DFT results

compound & space group & system & method & energy relative to the unstrained structure [meV/atom] & avg. in-plane stress (+ = tension) [GPa] \\
\hline
cubic BN & - & +0.5% isotropic strain within the (001) plane & MACE-MPA-0 (machine-learned potential) & 0.705 & 3.890 \\
wurtzite GaN & P63mc & +1.6% isotropic strain within the (11-20) plane & GFN1-xTB (tight binding) & 4.037 & 3.057 \\
hcp Mg & P63/mmc & +3% biaxial strain in the (0001) plane & PET-OMAD-S (machine-learned potential) & 8.749 & 1.953 \\
α-Ti & P63/mmc & +1.6% biaxial strain in the (0001) plane, other dimensions held & PET-MAD-S 1.6 (machine-learned potential) & 6.727 & 3.819 \\